{"compound": "AlMo5W3", "space_group": "Imm2", "method": "PET-OMat-S (machine-learned potential)", "remark": "without LO-TO splitting", "top zone-centre optical mode [cm-1]": 309}